Simulation summary

Formula	Functional	Remark	Result
SrS (100) (Fm$\bar{3}$m)/PbSe (100) (Fm$\bar{3}$m) heterojunction	r2SCAN+rVV10 with HSE06 band edges	-	valence band discontinuity ΔE$_v$ (positive if higher in SrS) -1.78 eV; conduction band discontinuity ΔE$_c$ (positive if higher in SrS) 1.33 eV
GeTe (11$\bar{2}$0) (R3m)/NaNO$_3$ (10$\bar{1}$4) (R$\bar{3}$c) heterojunction	r2SCAN+rVV10 with HSE06 band edges	-	valence band discontinuity ΔE$_v$ (positive if higher in GeTe) 3.32 eV; conduction band discontinuity ΔE$_c$ (positive if higher in GeTe) -1.10 eV
Cs$_2$P$_3$ (001) (Fmmm)/AlN (10$\bar{1}$0) (P6$_3$mc) heterojunction	r2SCAN+rVV10 with HSE06 band edges	-	valence band discontinuity ΔE$_v$ (positive if higher in Cs$_2$P$_3$) 4.10 eV; conduction band discontinuity ΔE$_c$ (positive if higher in Cs$_2$P$_3$) -0.156 eV
Fd-3m CoAl2O4(100) on Pm-3m SrTiO3(100)	r2SCAN+rVV10 with HSE06 band edges	-	valence band discontinuity ΔE$_v$ (positive if higher in CoAl$_2$O$_4$) 0.390 eV; conduction band discontinuity ΔE$_c$ (positive if higher in CoAl$_2$O$_4$) 2.14 eV
LiF (100) (Fm$\bar{3}$m)/Li$_2$S (110) (Fm$\bar{3}$m) heterojunction, coincidence cell 3	r2SCAN+rVV10 with HSE06 band edges	-	valence band discontinuity ΔE$_v$ (positive if higher in LiF) -4.46 eV; conduction band discontinuity ΔE$_c$ (positive if higher in LiF) 3.06 eV
ThS$_2$ (001) (Pnma)/YOF (0001) (R$\bar{3}$m) heterojunction	r2SCAN+rVV10 with HSE06 band edges	-	valence band discontinuity ΔE$_v$ (positive if higher in ThS$_2$) 3.08 eV; conduction band discontinuity ΔE$_c$ (positive if higher in ThS$_2$) -1.93 eV
Fm-3m BaSe(100) on F-43m ZnS(100)	r2SCAN+rVV10 with HSE06 band edges	-	valence band discontinuity ΔE$_v$ (positive if higher in BaSe) -0.204 eV; conduction band discontinuity ΔE$_c$ (positive if higher in BaSe) -0.941 eV
F-43m BeS(100) on R-3m CdCN2(01-12)	r2SCAN+rVV10 with HSE06 band edges	-	valence band discontinuity ΔE$_v$ (positive if higher in BeS) -0.66 eV; conduction band discontinuity ΔE$_c$ (positive if higher in BeS) -0.18 eV
MgGeAs$_2$ (110) (I$\bar{4}$2d)/Ge (110) (Fd$\bar{3}$m) heterojunction	r2SCAN+rVV10	not checked against measurements	valence band discontinuity ΔE$_v$ (positive if higher in MgGeAs$_2$) -0.86 eV; conduction band discontinuity ΔE$_c$ (positive if higher in MgGeAs$_2$) -0.01 eV
CuAlSe$_2$ (110) (I$\bar{4}$2d)/ZnSnP$_2$ (110) (I$\bar{4}$2d) heterojunction	r2SCAN+rVV10 with dielectric-dependent hybrid r2SCAN band edges	not checked against measurements	valence band discontinuity ΔE$_v$ (positive if higher in CuAlSe$_2$) -0.34 eV; conduction band discontinuity ΔE$_c$ (positive if higher in CuAlSe$_2$) 0.44 eV
C2/c SrSiO3(10-1) on Fm-3m CaO(100)	r2SCAN+rVV10 with HSE06 band edges	-	valence band discontinuity ΔE$_v$ (positive if higher in SrSiO$_3$) -1.92 eV; conduction band discontinuity ΔE$_c$ (positive if higher in SrSiO$_3$) -0.78 eV
InAs (110) (F$\bar{4}$3m)/CuInSe$_2$ (110) (I$\bar{4}$2d) heterojunction	r2SCAN+rVV10 with HSE06 band edges	-	valence band discontinuity ΔE$_v$ (positive if higher in InAs) 0.31 eV
P63mc CdBr2(0001) [4H polytype] on Fm-3m HfO2(111)	r2SCAN+rVV10 with HSE06 band edges	-	valence band discontinuity ΔE$_v$ (positive if higher in CdBr$_2$) -0.13 eV; conduction band discontinuity ΔE$_c$ (positive if higher in CdBr$_2$) -1.67 eV
IrAs$_3$ (110) (Im$\bar{3}$)/BeS (110) (F$\bar{4}$3m) heterojunction	r2SCAN+rVV10 with HSE06 band edges	-	valence band discontinuity ΔE$_v$ (positive if higher in IrAs$_3$) 2.89 eV; conduction band discontinuity ΔE$_c$ (positive if higher in IrAs$_3$) -0.46 eV
LaGaO$_3$ (110) (Pnma)/NaBiO$_3$ (0001) (R$\bar{3}$) heterojunction	r2SCAN+rVV10 with HSE06 band edges	-	valence band discontinuity ΔE$_v$ (positive if higher in LaGaO$_3$) 1.21 eV; conduction band discontinuity ΔE$_c$ (positive if higher in LaGaO$_3$) 4.08 eV
Pmn21 Cu2HgSiS4(110) on Pnma SrIn2O4(001)	r2SCAN+rVV10 with HSE06 band edges	-	valence band discontinuity ΔE$_v$ (positive if higher in Cu$_2$HgSiS$_4$) 1.75 eV; conduction band discontinuity ΔE$_c$ (positive if higher in Cu$_2$HgSiS$_4$) -0.0969 eV
KPrO$_2$ (10$\bar{1}$4) (R$\bar{3}$m)/Si (110) (Fd$\bar{3}$m) heterojunction	r2SCAN+rVV10 with HSE06 band edges	4f levels left out	valence band discontinuity ΔE$_v$ (positive if higher in KPrO$_2$) -1.91 eV; conduction band discontinuity ΔE$_c$ (positive if higher in KPrO$_2$) 2.00 eV
BeO (0001)A (P6$_3$mc)/Ba$_3$P$_2$O$_8$ (0001) (R$\bar{3}$m) heterojunction	r2SCAN+rVV10 with HSE06 band edges	-	valence band discontinuity ΔE$_v$ (positive if higher in BeO) 0.989 eV; conduction band discontinuity ΔE$_c$ (positive if higher in BeO) 3.53 eV
P-3m1 HfSe2(0001) on Fm-3m CeO2(111)	r2SCAN+rVV10 with HSE06 band edges	-	valence band discontinuity ΔE$_v$ (positive if higher in HfSe$_2$) 0.800 eV; conduction band discontinuity ΔE$_c$ (positive if higher in HfSe$_2$) -1.68 eV
AlAs (110) (F$\bar{4}$3m)/BiO$_2$ (100) (C2/c) heterojunction	r2SCAN+rVV10 with HSE06 band edges	-	valence band discontinuity ΔE$_v$ (positive if higher in AlAs) 0.75 eV; conduction band discontinuity ΔE$_c$ (positive if higher in AlAs) 0.42 eV
P63/mmc MoSe2(0001) on R-3m RbLaO2(0001)	r2SCAN+rVV10 with HSE06 band edges	-	valence band discontinuity ΔE$_v$ (positive if higher in MoSe$_2$) -0.28 eV; conduction band discontinuity ΔE$_c$ (positive if higher in MoSe$_2$) -3.62 eV
RbGeI$_3$ (100) (Pm$\bar{3}$m)/BaHfN$_2$ (001) (P4/nmm) heterojunction	r2SCAN+rVV10 with HSE06 band edges	-	valence band discontinuity ΔE$_v$ (positive if higher in RbGeI$_3$) -0.120 eV; conduction band discontinuity ΔE$_c$ (positive if higher in RbGeI$_3$) -1.90 eV
CaZrO$_3$ (100) (Pnma)/CuInSe$_2$ (110) (I$\bar{4}$2d) heterojunction, coincidence cell 2	r2SCAN+rVV10 with HSE06 band edges	-	valence band discontinuity ΔE$_v$ (positive if higher in CaZrO$_3$) -3.09 eV; conduction band discontinuity ΔE$_c$ (positive if higher in CaZrO$_3$) 1.80 eV
Mg$_2$SiO$_4$ (101) (Pnma)/MoTe$_2$ (0001) (P6$_3$/mmc) heterojunction, coincidence cell 2	r2SCAN+rVV10 with HSE06 band edges	-	valence band discontinuity ΔE$_v$ (positive if higher in Mg$_2$SiO$_4$) -1.40 eV; conduction band discontinuity ΔE$_c$ (positive if higher in Mg$_2$SiO$_4$) 4.17 eV